DFT results

compound, symmetry, theory, result
TlVH, I4/mmm, DFT-r2SCAN, unit cell volume (12 atoms) 186.6 Å³
Ca3Zn6Ga5, Pmmn, DFT-r2SCAN, unit cell volume 516.0 Å³; number of atoms in the cell 28; volume per atom 18.43 Å³
Ba4ZnO, Cmcm, DFT-r2SCAN, unit cell volume (Z = 4) 1078 Å³; volume per atom 44.91 Å³
CuAgCl6, R-3, DFT-r2SCAN, "unit cell volume (hexagonal axes, 24 atoms) 539.0 Å³"
Au3Ca4As, I4/mmm, DFT-r2SCAN, unit cell volume (16 atoms) 375.5 Å³
AlGa3AsSb3, Pmm2, DFT-PBEsol, unit cell volume 216.4 Å³; number of atoms in the cell 8
MoTi7N8, Immm, DFT-r2SCAN, unit cell volume (64 atoms) 611.2 Å³
YZrNi4Ga2, P-6m2, MACE-MPA-0 (machine-learned potential), unit cell volume 124.8 Å³; number of atoms in the cell 8; volume per atom 15.60 Å³
CuNiTa, P-6m2, r2SCAN+rVV10, unit cell volume (Z = 1) 38.93 Å³; volume per atom 12.98 Å³
TiZrCSe, R3m, DFT-PBEsol, unit cell volume (hexagonal axes) 173.5 Å³; number of atoms in the cell 12
Rh2MoW, Cmmm, DFT (LDA), unit cell volume 112.8 Å³; number of formula units Z 2; volume per atom 14.10 Å³
ordered CsBr0.5Cl2.5, P2_1/m, DFT-r2SCAN, unit cell volume 565.4 Å³; number of atoms in the cell 16
Ca4AsSe2Cl, I4/mmm, DFT-r2SCAN, unit cell volume (16 atoms) 416.9 Å³
GaCsSi2O6, I4_1/a, r2SCAN+rVV10, unit cell volume (160 atoms) 2549 Å³
GaTeSiAs, P3m1, r2SCAN+D3(BJ), unit cell volume 104.8 Å³; number of formula units Z 1
GaNb4C2P, P-6m2, DFT-PBEsol, unit cell volume 110.2 Å³; number of formula units Z 1